Computed values

With PBEsol, harmonic, we obtain for KCaPd$_{2}$H$_{6}$ (space group Fm$\bar{3}$m) (element: H) a ratio of the lowest phonon gap's upper edge to its lower (1 if there is no gap) by PBEsol of 1.08, a zero-point energy by PBEsol of 109.7 meV per atom, a vibrational entropy at 298 K by PBEsol of 153 J/(mol K), a harmonic heat capacity at 298 K by PBEsol of 138 J/(mol K), a mean frequency of H's vibrations by PBEsol of 881 cm⁻¹ and a root-mean-square displacement of H along one axis at 298 K by PBEsol of 0.154 Å.